{"formula": "BaPa2O6", "sg": "P4/mmm, #123", "xc": "PBEsol", "unit-cell volume [Å³]": 160.8, "number of atoms in the cell": 9, "volume per atom [Å³]": 17.87}
{"formula": "ZnCdSe2", "sg": "R3m, #160", "xc": "PBEsol", "unit cell volume (hexagonal axes) [Å³]": 302.3, "number of formula units Z": 3, "volume per atom [Å³]": 25.19}
{"formula": "MgC2", "sg": "P42/mnm", "xc": "PET-OMAD-S (machine-learned potential)", "unit cell volume (Z = 2) [Å³]": 75.89}
{"formula": "Zr2CuAg3Si4", "sg": "C222, #21", "xc": "optPBE-vdW", "unit-cell volume (20 atoms) [Å³]": 336.5, "volume per atom [Å³]": 16.82}